DFT results

compound; space group; case; theory; acceptor ionisation energy (E_A − E_V) [eV]; energy separation between the deepest defect level and the nearest band edge [eV]
SnO; No. 31; Sn-site Tl; r2SCAN+rVV10, against HSE06's band edges; 0.15; 0.15